First-principles data

Q: What does a fit to the RPA's screening (on r2SCAN's bands) give for chalcopyrite MgSnP2?
A: The inverse range of the screening is 1.17 Å⁻¹.